| Formula | Symmetry | System | Theory | Energy relative to the unstrained cell [meV/atom] | Mean in-plane stress, positive in tension [GPa] |
|---|---|---|---|---|---|
| ordered Sn0.25Si0.75 | P3m1, No. 156 | (0001)-plane biaxial strain: +2% | DFT (PBE) | 8.966 | 2.954 |
| beryllium zinc sulfide (BeZnS2) | P3m1, No. 156 | (0001)-plane biaxial strain: -3% | PET-MAD-S 1.6 (machine-learned potential) | 18.45 | -6.074 |
| cubic SrF2 | - | (001)-plane biaxial strain: -0.8% | DFT (PBEsol) | 1.149 | -1.119 |
| zinc-blende AlP | F-43m | -1.5% biaxial strain in the (001) plane | PET-MAD-S 1.6 (machine-learned potential) | 3.731 | -1.989 |